Computed values

According to r2SCAN+U, CuRuTaO$_{6}$ in Pc has a Cu spin moment magnitude (with SOC) of 0.74 Bohr magnetons and a Ru spin moment magnitude (with SOC) of 1.44 Bohr magnetons.